orthorhombic YPt2Cu6Au4 [Immm, No. 71]
functional: r²SCAN
unit cell volume (26 atoms): 392.1 Å³

tetragonal Cs2ThI4Br2 [I4/mmm, No. 139]
functional: HSE
unit cell volume (Z = 2): 876.7 Å³

monoclinic K2Pt3HfTe2S4 [C2/m, No. 12]
functional: r2SCAN+rVV10
unit cell volume (24 atoms): 592.3 Å³

cubic LiPdGa2 [Pm-3m, No. 221]
functional: r²SCAN
unit cell volume: 232.9 Å³
number of formula units Z: 4

orthorhombic Nb2WMoO8 [Pmmm, No. 47]
functional: GGA-PBEsol
unit cell volume (12 atoms): 135.0 Å³

trigonal CuInF6 [P-31c, No. 163]
functional: r²SCAN
unit cell volume (16 atoms): 195.5 Å³

zinc-blende AlSb
functional: r2SCAN+rVV10
unit cell volume: 233.6 Å³
number of formula units Z: 4

orthorhombic Ta3Pd [Cmmm, No. 65]
functional: EAM (force field)
remark: doubtful: it relaxed to a cell whose proportions differ from the given one's by over 8%
unit cell volume: 141.1 Å³
number of formula units Z: 2
volume per atom: 17.64 Å³

cubic LiMgN [F-43m, No. 216]
functional: r²SCAN
unit cell volume: 121.9 Å³
number of atoms in the cell: 12

orthorhombic Rb3Au4 [Cmcm, No. 63]
functional: GGA-PBEsol
unit cell volume (28 atoms): 847.8 Å³

cubic Cu2O [Pn-3m, No. 224]
functional: PBE+U
unit cell volume (Z = 2): 81.74 Å³

tetragonal La2ZnTi3O10 [I-4m2, No. 119]
functional: GGA-PBE
unit cell volume (32 atoms): 404.1 Å³

Zr5Pb3Ge [P63/mcm]
functional: r²SCAN
unit cell volume: 399.8 Å³
number of formula units Z: 2

Hf2TiNbGa2 [P-4m2]
functional: r²SCAN
unit cell volume: 109.5 Å³
number of atoms in the cell: 6
volume per atom: 18.25 Å³

ScAl2Ga6 [P6/mmm]
functional: MACE-MPA-0 (machine-learned potential)
remark: doubtful: it relaxed to a cell whose proportions differ from the given one's by over 8%
unit cell volume (Z = 1): 158.0 Å³
volume per atom: 17.55 Å³

CsKAs3 [Fmmm]
functional: r²SCAN
unit cell volume: 1455 Å³
number of formula units Z: 8